Calculated properties

## Au4HgPbSb2 (Pm)
DFT (r2SCAN) results
volume of the conventional unit cell: 198.9 Å³
number of atoms in the cell: 8

## PtPdSe4 (P21/c)
rVV10 results
volume of the conventional unit cell (12 atoms): 280.2 Å³

## Zr3Ge3N8 (R3)
DFT (r2SCAN) results
volume of the conventional unit cell (hexagonal axes, 42 atoms): 537.5 Å³

## TiHfCN (P3m1)
PET-MAD-S 1.6 (machine-learned potential) results
volume of the conventional unit cell: 43.84 Å³
number of atoms in the cell: 4

## Cd2ZnSeTe2 (Cmc21)
PET-OMAD-S (machine-learned potential) results
volume of the conventional unit cell: 716.1 Å³
number of atoms in the cell: 24

## HfZrNb4 (F-43m)
DFT (r2SCAN) results
volume of the conventional unit cell: 479.5 Å³
number of formula units Z: 4

## TaTiVWS8 (P2/m)
r²SCAN+D3(BJ) results
volume of the conventional unit cell (12 atoms): 222.8 Å³
volume per atom: 18.57 Å³

## Ag2CdSn (P3m1)
MACE-MPA-0 (machine-learned potential) results
volume of the conventional unit cell: 86.14 Å³
number of atoms in the cell: 4

## BaHgF4 (R-3m)
PET-OMat-S (machine-learned potential) results
volume of the conventional unit cell (hexagonal axes): 320.3 Å³
number of formula units Z: 3

## ZnPdScF7 (P1)
DFT (r2SCAN) results
volume of the conventional unit cell (Z = 8): 1045 Å³
volume per atom: 13.06 Å³

## CsCaSbCl6 (P312)
MACE-MPA-0 (machine-learned potential) results
volume of the conventional unit cell: 355.5 Å³
number of atoms in the cell: 9

## ZnAlPS (P3m1)
DFT (r2SCAN) results
volume of the conventional unit cell: 241.3 Å³
number of formula units Z: 3